DFT results

Crystal	Space group	Method	5d orbital population per Hf atom (occupied states)	Band center ε_5d − E_F of occupied Hf states [eV]	4d orbital population per Zr atom (occupied states)	Band center ε_4d − E_F of occupied Zr states [eV]	2p orbital population per O atom (occupied states)	Band center ε_2p − E_F of occupied O states [eV]
HfZr4O	C2/c	r2SCAN meta-GGA	3.0	-1.47	3.0	-1.60	4.8	-7.09